Within PBE, NiAs-type MnSb (P63/mmc) is found to have a unit cell volume of 80.73 Å³, a number of formula units Z of 2 and a volume per atom of 20.18 Å³.
BiAs2PO6 (No. 2) was studied in r2SCAN+rVV10, where its unit cell volume (20 atoms) equals 297.4 Å³ and its volume per atom equals 14.87 Å³.
ZrWN2 (No. 174) was studied in PBEsol, where its unit cell volume equals 138.6 Å³ and its number of formula units Z equals 3.
Within PBEsol, La2AuAgAl6 (No. 99) is found to have a unit cell volume of 205.2 Å³ and a number of formula units Z of 1.
montebrasite (LiAl(PO4)(OH)) was studied in r2SCAN+rVV10, where its unit cell volume equals 159.1 Å³ and its number of formula units Z equals 2.
Within r2SCAN+D3(BJ), germanium carbide (No. 156) is found to have a unit cell volume of 235.9 Å³, a number of atoms in the cell of 20 and a volume per atom of 11.80 Å³.
ZrPtS4 (P2/m) was studied in LDA, where its unit cell volume (6 atoms) equals 112.6 Å³ and its volume per atom equals 18.77 Å³.
Within r2SCAN, TiPtAl5 (No. 123) is found to have a unit cell volume of 114.1 Å³ and a number of atoms in the cell of 7.
Within r2SCAN, Ti4Zn2AlGa5 (No. 8) is found to have a unit cell volume of 365.4 Å³, a number of atoms in the cell of 24 and a volume per atom of 15.23 Å³.
Within optPBE-vdW, NiInGe (No. 216) is found to have a unit cell volume of 220.4 Å³ and a number of atoms in the cell of 12.
Ba3Sc2Cu2O5Te2 (No. 139) was studied in PBEsol, where its unit cell volume (28 atoms) equals 504.0 Å³.
MgGa2GeO6 (No. 146) was studied in r2SCAN, where its unit cell volume (hexagonal axes, 30 atoms) equals 290.3 Å³ and its volume per atom equals 9.677 Å³.
Within rev-vdW-DF2, InSeH (No. 6) is found to have a unit cell volume (Z = 2) of 152.1 Å³.
NaLiWO4 (No. 82) was studied in PBEsol, where its unit cell volume equals 227.9 Å³ and its number of formula units Z equals 2.
Ag4In (No. 87) was studied in r2SCAN, where its unit cell volume (10 atoms) equals 181.4 Å³.
CoPtGeSi (No. 31) was studied in MACE-MPA-0 (machine-learned potential), where its unit cell volume equals 114.3 Å³ and its number of atoms in the cell equals 8.